Calculated properties

crystal	symmetry	case	method	remark	result
BaGa₂O₄ (barium gallate)	Cc, No. 9	valence-band holes	r²SCAN + spin-orbit coupling	The holes are so heavy that they may hop rather than move in bands, which the calculation assumes	thermoelectric power (TEP) at 600 K with doping of 1e+18 per cubic centimetre 815 μV/K; thermoelectric power (TEP) at 600 K with doping of 1e+19 per cubic centimetre 616 μV/K; thermoelectric power (TEP) at 600 K with doping of 1e+20 per cubic centimetre 418 μV/K; thermoelectric power (TEP) at 600 K with doping of 1e+21 per cubic centimetre 221 μV/K
ordered CuInTe₁.₅S₀.₅	C2, No. 5	valence-band holes	r²SCAN + spin-orbit coupling	The undoped crystal's own electrons and holes change the coefficient by 10 μV/K or more up to 10¹⁸ per cm³ at 600 K and up to 10¹⁹ at 900 K, and the second set's often at heavier doping and lower temperature too. Those values, of which some even have their sign reversed, hang on the gap, and on giving electrons and holes the same relaxation time. r2SCAN usually makes a gap too narrow. HSE06 gives these bands a gap of 0.85 eV	thermoelectric power (TEP) at 600 K with doping of 1e+18 per cubic centimetre 138 μV/K; thermoelectric power (TEP) at 600 K with doping of 1e+19 per cubic centimetre 375 μV/K; thermoelectric power (TEP) at 600 K with doping of 1e+20 per cubic centimetre 206 μV/K; thermoelectric power (TEP) at 600 K with doping of 1e+21 per cubic centimetre 88 μV/K
LaAuSb₂	P4/nmm, No. 129	electrons as charge carriers	r²SCAN + spin-orbit coupling	The undoped crystal's own electrons and holes change the coefficient by 10 μV/K or more up to 10²¹ per cm³ at 300 K, up to 10²¹ at 600 K and up to 10²¹ at 900 K, and the second set's often at heavier doping and lower temperature too. Those values hang on the overlap, and on giving electrons and holes the same relaxation time. r2SCAN can close a real gap. HSE06 gives these bands no gap	thermoelectric power (TEP) at 600 K with doping of 1e+21 per cubic centimetre -6 μV/K
SnGeO4	Cmmm	holes	r²SCAN + spin-orbit coupling	-	thermoelectric power (TEP) at 600 K with doping of 1e+18 per cubic centimetre 636 μV/K; thermoelectric power (TEP) at 600 K with doping of 1e+19 per cubic centimetre 438 μV/K; thermoelectric power (TEP) at 600 K with doping of 1e+20 per cubic centimetre 246 μV/K; thermoelectric power (TEP) at 600 K with doping of 1e+21 per cubic centimetre 94 μV/K
SmIrSi₃	I4mm, No. 107	valence-band holes	r²SCAN + spin-orbit coupling	The undoped crystal's own electrons and holes change the coefficient by 10 μV/K or more up to 10²¹ per cm³ at 300 K, up to 10²¹ at 600 K and up to 10²¹ at 900 K, and the second set's often at heavier doping and lower temperature too. Those values hang on the overlap, and on giving electrons and holes the same relaxation time. In the DFT code and without spin-orbit coupling, HSE06 gives these bands no gap	thermoelectric power (TEP) at 600 K with doping of 1e+18 per cubic centimetre 4 μV/K; thermoelectric power (TEP) at 600 K with doping of 1e+19 per cubic centimetre 4 μV/K; thermoelectric power (TEP) at 600 K with doping of 1e+20 per cubic centimetre 4 μV/K; thermoelectric power (TEP) at 600 K with doping of 1e+21 per cubic centimetre 6 μV/K
BaLaMgTaO6	F-43m	holes	r²SCAN + spin-orbit coupling	-	thermoelectric power (TEP) at 600 K with doping of 1e+18 per cubic centimetre 834 μV/K; thermoelectric power (TEP) at 600 K with doping of 1e+19 per cubic centimetre 636 μV/K; thermoelectric power (TEP) at 600 K with doping of 1e+20 per cubic centimetre 437 μV/K; thermoelectric power (TEP) at 600 K with doping of 1e+21 per cubic centimetre 241 μV/K
MoP2	Cmc21	electrons	HSE06 + spin-orbit coupling	-	thermoelectric power (TEP) at 600 K with doping of 1e+18 per cubic centimetre 1 μV/K; thermoelectric power (TEP) at 600 K with doping of 1e+19 per cubic centimetre 1 μV/K; thermoelectric power (TEP) at 600 K with doping of 1e+20 per cubic centimetre 0 μV/K; thermoelectric power (TEP) at 600 K with doping of 1e+21 per cubic centimetre -18 μV/K
Sr3Sc(BO3)3	R-3	holes	r²SCAN + spin-orbit coupling	The holes are so heavy that they may hop rather than move in bands, which the calculation assumes	thermoelectric power (TEP) at 600 K with doping of 1e+18 per cubic centimetre 810 μV/K; thermoelectric power (TEP) at 600 K with doping of 1e+19 per cubic centimetre 612 μV/K; thermoelectric power (TEP) at 600 K with doping of 1e+20 per cubic centimetre 413 μV/K; thermoelectric power (TEP) at 600 K with doping of 1e+21 per cubic centimetre 212 μV/K
RbH₅P₂O₈ (rubidium pentahydrogen diphosphate)	C2/c, No. 15	electrons as charge carriers	HSE06 + spin-orbit coupling	-	thermoelectric power (TEP) at 600 K with doping of 1e+18 per cubic centimetre -497 μV/K; thermoelectric power (TEP) at 600 K with doping of 1e+19 per cubic centimetre -302 μV/K; thermoelectric power (TEP) at 600 K with doping of 1e+20 per cubic centimetre -127 μV/K
KAlH₄P₄O₁₄	P1̄, No. 2	electrons as charge carriers	HSE06 + spin-orbit coupling	-	thermoelectric power (TEP) at 600 K with doping of 1e+18 per cubic centimetre -499 μV/K; thermoelectric power (TEP) at 600 K with doping of 1e+19 per cubic centimetre -303 μV/K; thermoelectric power (TEP) at 600 K with doping of 1e+20 per cubic centimetre -128 μV/K
Ba₇Cl₂F₁₂	P6̄, No. 174	valence-band holes	r²SCAN + spin-orbit coupling	The holes are so heavy that they may hop rather than move in bands, which the calculation assumes	thermoelectric power (TEP) at 600 K with doping of 1e+18 per cubic centimetre 750 μV/K; thermoelectric power (TEP) at 600 K with doping of 1e+19 per cubic centimetre 552 μV/K; thermoelectric power (TEP) at 600 K with doping of 1e+20 per cubic centimetre 353 μV/K; thermoelectric power (TEP) at 600 K with doping of 1e+21 per cubic centimetre 159 μV/K
CsSn2Cl5	I4/mcm	electrons	r²SCAN + spin-orbit coupling	-	thermoelectric power (TEP) at 600 K with doping of 1e+18 per cubic centimetre -610 μV/K; thermoelectric power (TEP) at 600 K with doping of 1e+19 per cubic centimetre -412 μV/K; thermoelectric power (TEP) at 600 K with doping of 1e+20 per cubic centimetre -227 μV/K; thermoelectric power (TEP) at 600 K with doping of 1e+21 per cubic centimetre -114 μV/K
SrZnO₂ (strontium zinc oxide)	P3₁21, No. 152	valence-band holes	HSE06 + spin-orbit coupling	-	thermoelectric power (TEP) at 600 K with doping of 1e+18 per cubic centimetre 836 μV/K; thermoelectric power (TEP) at 600 K with doping of 1e+19 per cubic centimetre 638 μV/K; thermoelectric power (TEP) at 600 K with doping of 1e+20 per cubic centimetre 440 μV/K; thermoelectric power (TEP) at 600 K with doping of 1e+21 per cubic centimetre 245 μV/K
La₃TaO₇	Cmmm, No. 65	valence-band holes	HSE06 + spin-orbit coupling	-	thermoelectric power (TEP) at 600 K with doping of 1e+18 per cubic centimetre 786 μV/K; thermoelectric power (TEP) at 600 K with doping of 1e+19 per cubic centimetre 587 μV/K; thermoelectric power (TEP) at 600 K with doping of 1e+20 per cubic centimetre 390 μV/K; thermoelectric power (TEP) at 600 K with doping of 1e+21 per cubic centimetre 198 μV/K
Ba₃Ca₂Si₂N₆	C2/c, No. 15	electrons as charge carriers	HSE06 + spin-orbit coupling	-	thermoelectric power (TEP) at 600 K with doping of 1e+18 per cubic centimetre -509 μV/K; thermoelectric power (TEP) at 600 K with doping of 1e+19 per cubic centimetre -313 μV/K; thermoelectric power (TEP) at 600 K with doping of 1e+20 per cubic centimetre -136 μV/K
Y4N2Te2S	C2/m	holes	r²SCAN + spin-orbit coupling	The undoped crystal's own electrons and holes change the coefficient by 10 μV/K or more up to 10¹⁸ per cm³ at 900 K, and the second set's often at heavier doping and lower temperature too. Those values hang on the gap, and on giving electrons and holes the same relaxation time. r2SCAN usually makes a gap too narrow. HSE06 gives these bands a gap of 1.51 eV	thermoelectric power (TEP) at 600 K with doping of 1e+18 per cubic centimetre 574 μV/K; thermoelectric power (TEP) at 600 K with doping of 1e+19 per cubic centimetre 377 μV/K; thermoelectric power (TEP) at 600 K with doping of 1e+20 per cubic centimetre 190 μV/K; thermoelectric power (TEP) at 600 K with doping of 1e+21 per cubic centimetre 78 μV/K
Ca2PO3N	Pnma	electrons	r²SCAN + spin-orbit coupling	-	thermoelectric power (TEP) at 600 K with doping of 1e+18 per cubic centimetre -541 μV/K; thermoelectric power (TEP) at 600 K with doping of 1e+19 per cubic centimetre -346 μV/K; thermoelectric power (TEP) at 600 K with doping of 1e+20 per cubic centimetre -177 μV/K; thermoelectric power (TEP) at 600 K with doping of 1e+21 per cubic centimetre -102 μV/K
SrZn₂As₂	P3̄m1, No. 164	valence-band holes	HSE06 + spin-orbit coupling	-	thermoelectric power (TEP) at 600 K with doping of 1e+18 per cubic centimetre 487 μV/K; thermoelectric power (TEP) at 600 K with doping of 1e+19 per cubic centimetre 298 μV/K; thermoelectric power (TEP) at 600 K with doping of 1e+20 per cubic centimetre 141 μV/K; thermoelectric power (TEP) at 600 K with doping of 1e+21 per cubic centimetre 55 μV/K
YSnF7	P21/c	electrons	HSE06 + spin-orbit coupling	-	thermoelectric power (TEP) at 600 K with doping of 1e+18 per cubic centimetre -552 μV/K; thermoelectric power (TEP) at 600 K with doping of 1e+19 per cubic centimetre -355 μV/K; thermoelectric power (TEP) at 600 K with doping of 1e+20 per cubic centimetre -172 μV/K
Ba₂Si (dibarium silicide)	Pnma, No. 62	valence-band holes	r²SCAN + spin-orbit coupling	The undoped crystal's own electrons and holes change the coefficient by 10 μV/K or more up to 10¹⁸ per cm³ at 300 K, up to 10¹⁹ at 600 K and up to 10²⁰ at 900 K, and the second set's often at heavier doping and lower temperature too. Those values, of which some even have their sign reversed, hang on the gap, and on giving electrons and holes the same relaxation time. r2SCAN usually makes a gap too narrow. HSE06 gives these bands a gap of 0.32 eV	thermoelectric power (TEP) at 600 K with doping of 1e+19 per cubic centimetre 169 μV/K; thermoelectric power (TEP) at 600 K with doping of 1e+20 per cubic centimetre 182 μV/K; thermoelectric power (TEP) at 600 K with doping of 1e+21 per cubic centimetre 99 μV/K
Cu3VTe3S	R3m	holes	HSE06 + spin-orbit coupling	-	thermoelectric power (TEP) at 600 K with doping of 1e+18 per cubic centimetre 473 μV/K; thermoelectric power (TEP) at 600 K with doping of 1e+19 per cubic centimetre 279 μV/K; thermoelectric power (TEP) at 600 K with doping of 1e+20 per cubic centimetre 119 μV/K; thermoelectric power (TEP) at 600 K with doping of 1e+21 per cubic centimetre 72 μV/K
KNOF₂	Pnma, No. 62	electrons as charge carriers	r²SCAN + spin-orbit coupling	The electrons are so heavy that they may hop rather than move in bands, which the calculation assumes	thermoelectric power (TEP) at 600 K with doping of 1e+18 per cubic centimetre -808 μV/K; thermoelectric power (TEP) at 600 K with doping of 1e+19 per cubic centimetre -610 μV/K; thermoelectric power (TEP) at 600 K with doping of 1e+20 per cubic centimetre -411 μV/K; thermoelectric power (TEP) at 600 K with doping of 1e+21 per cubic centimetre -213 μV/K
LiSrBi	Pnma, No. 62	electrons as charge carriers	r²SCAN + spin-orbit coupling	The undoped crystal's own electrons and holes change the coefficient by 10 μV/K or more up to 10¹⁸ per cm³ at 600 K and up to 10¹⁹ at 900 K, and the second set's often at heavier doping and lower temperature too. Those values hang on the gap, and on giving electrons and holes the same relaxation time. r2SCAN usually makes a gap too narrow	thermoelectric power (TEP) at 600 K with doping of 1e+18 per cubic centimetre -382 μV/K; thermoelectric power (TEP) at 600 K with doping of 1e+19 per cubic centimetre -398 μV/K; thermoelectric power (TEP) at 600 K with doping of 1e+20 per cubic centimetre -217 μV/K; thermoelectric power (TEP) at 600 K with doping of 1e+21 per cubic centimetre -77 μV/K
In₂GeSe₄	C2/m, No. 12	electrons as charge carriers	r²SCAN + spin-orbit coupling	The undoped crystal's own electrons and holes change the coefficient by 10 μV/K or more up to 10¹⁹ per cm³ at 600 K and up to 10²⁰ at 900 K, and the second set's often at heavier doping and lower temperature too. Those values hang on the gap, and on giving electrons and holes the same relaxation time. r2SCAN usually makes a gap too narrow. HSE06 gives these bands a gap of 0.56 eV	thermoelectric power (TEP) at 600 K with doping of 1e+18 per cubic centimetre -98 μV/K; thermoelectric power (TEP) at 600 K with doping of 1e+19 per cubic centimetre -280 μV/K; thermoelectric power (TEP) at 600 K with doping of 1e+20 per cubic centimetre -176 μV/K; thermoelectric power (TEP) at 600 K with doping of 1e+21 per cubic centimetre -57 μV/K
CoSb2-type iridium pernitride	-	electrons as charge carriers	HSE06 + spin-orbit coupling	-	thermoelectric power (TEP) at 600 K with doping of 1e+18 per cubic centimetre -747 μV/K; thermoelectric power (TEP) at 600 K with doping of 1e+19 per cubic centimetre -549 μV/K; thermoelectric power (TEP) at 600 K with doping of 1e+20 per cubic centimetre -352 μV/K; thermoelectric power (TEP) at 600 K with doping of 1e+21 per cubic centimetre -169 μV/K
Sc4In2O9	P-3c1	electrons	r²SCAN + spin-orbit coupling	-	thermoelectric power (TEP) at 600 K with doping of 1e+18 per cubic centimetre -510 μV/K; thermoelectric power (TEP) at 600 K with doping of 1e+19 per cubic centimetre -316 μV/K; thermoelectric power (TEP) at 600 K with doping of 1e+20 per cubic centimetre -149 μV/K
BaTiGe2O7	C2	holes	r²SCAN + spin-orbit coupling	-	thermoelectric power (TEP) at 600 K with doping of 1e+18 per cubic centimetre 765 μV/K; thermoelectric power (TEP) at 600 K with doping of 1e+19 per cubic centimetre 567 μV/K; thermoelectric power (TEP) at 600 K with doping of 1e+20 per cubic centimetre 371 μV/K; thermoelectric power (TEP) at 600 K with doping of 1e+21 per cubic centimetre 186 μV/K
Sr₂Mg₂As₃	C2/m, No. 12	valence-band holes	r²SCAN + spin-orbit coupling	The undoped crystal's own electrons and holes change the coefficient by 10 μV/K or more up to 10¹⁸ per cm³ at 600 K and up to 10¹⁹ at 900 K, and the second set's often at heavier doping and lower temperature too. Those values hang on the gap, and on giving electrons and holes the same relaxation time. r2SCAN usually makes a gap too narrow. HSE06 gives these bands a gap of 1.00 eV	thermoelectric power (TEP) at 600 K with doping of 1e+18 per cubic centimetre 563 μV/K; thermoelectric power (TEP) at 600 K with doping of 1e+19 per cubic centimetre 382 μV/K; thermoelectric power (TEP) at 600 K with doping of 1e+20 per cubic centimetre 191 μV/K; thermoelectric power (TEP) at 600 K with doping of 1e+21 per cubic centimetre 22 μV/K
ZnTe (zinc telluride)	F4̄3m, No. 216	electrons as charge carriers	HSE06 + spin-orbit coupling	-	thermoelectric power (TEP) at 600 K with doping of 1e+18 per cubic centimetre -321 μV/K; thermoelectric power (TEP) at 600 K with doping of 1e+19 per cubic centimetre -151 μV/K; thermoelectric power (TEP) at 600 K with doping of 1e+20 per cubic centimetre -124 μV/K
MgTi₂O₅ (magnesium dititanate)	C2/c, No. 15	valence-band holes	r²SCAN + spin-orbit coupling	-	thermoelectric power (TEP) at 600 K with doping of 1e+18 per cubic centimetre 796 μV/K; thermoelectric power (TEP) at 600 K with doping of 1e+19 per cubic centimetre 598 μV/K; thermoelectric power (TEP) at 600 K with doping of 1e+20 per cubic centimetre 400 μV/K; thermoelectric power (TEP) at 600 K with doping of 1e+21 per cubic centimetre 211 μV/K
Sr₄Al₆CrO₁₆	I4̄m2, No. 119	electrons as charge carriers	HSE06 + spin-orbit coupling	The electrons are so heavy that they may hop rather than move in bands, which the calculation assumes	thermoelectric power (TEP) at 600 K with doping of 1e+18 per cubic centimetre -724 μV/K; thermoelectric power (TEP) at 600 K with doping of 1e+19 per cubic centimetre -526 μV/K; thermoelectric power (TEP) at 600 K with doping of 1e+20 per cubic centimetre -327 μV/K; thermoelectric power (TEP) at 600 K with doping of 1e+21 per cubic centimetre -121 μV/K
Ba₂SiS₄ (barium thiosilicate)	P2₁/m, No. 11	valence-band holes	r²SCAN + spin-orbit coupling	-	thermoelectric power (TEP) at 600 K with doping of 1e+18 per cubic centimetre 697 μV/K; thermoelectric power (TEP) at 600 K with doping of 1e+19 per cubic centimetre 499 μV/K; thermoelectric power (TEP) at 600 K with doping of 1e+20 per cubic centimetre 302 μV/K; thermoelectric power (TEP) at 600 K with doping of 1e+21 per cubic centimetre 122 μV/K